{"compound": "monoclinic Cs2CmCl8", "space_group": "C2/m", "method": "r²SCAN+rVV10", "formation energy with SOC [eV/atom]": -1.792, "N(E_F) including spin-orbit coupling [per eV per atom]": 0.53}
{"compound": "monoclinic CeCm5N6", "space_group": "C2/m", "method": "r2SCAN", "formation energy with SOC [eV/atom]": -1.601, "N(E_F) including spin-orbit coupling [per eV per atom]": 0.24}